Simulation summary

| Compound | Symmetry | Method | Result |
|---|---|---|---|
| AgGaC<sub>4</sub>N<sub>4</sub> | No. 215 | DFT (PBEsol) | volume of the conventional unit cell (Z = 1) 228.6 Å³ |
| barium lanthanum tantalum oxide Ba<sub>2</sub>LaTaO<sub>6</sub> | No. 12 | HSE06 hybrid DFT | unit-cell volume 321.9 Å³; number of atoms in the cell 20; volume per atom 16.09 Å³ |
| rhodium copper silicide Rh<sub>2</sub>CuSi | No. 71 | HSE06 hybrid DFT | unit-cell volume (Z = 2) 99.00 Å³ |
| intermetallic Ca<sub>2</sub>PdAu | No. 38 | r2SCAN meta-GGA | unit cell volume (Z = 2) 194.1 Å³ |
| Rb<sub>2</sub>YTe<sub>2</sub>F | No. 65 | DFT (PBEsol) | volume of the unit cell (Z = 2) 389.6 Å³ |
| rutile WO<sub>2</sub> | - | SOGGA | cell volume (Z = 2) 65.64 Å³; volume per atom 10.94 Å³ |
| pyrite-type MnSe<sub>2</sub> | No. 205 | r2SCAN+D4 | unit-cell volume (Z = 4) 258.6 Å³; volume per atom 21.55 Å³ |
| NaAgClI | No. 123 | MACE-MPA-0 (machine-learned potential) | cell volume 111.1 Å³; number of formula units Z 1; volume per atom 27.78 Å³ |